YInSc3N5 (space group Imm2, #44) by GGA-PBEsol -> calculated E_g 0.48 eV
CuTiHf (110) (space group I4mm, #107), 8.6 Å film by HSE -> calculated E_g 0.00 eV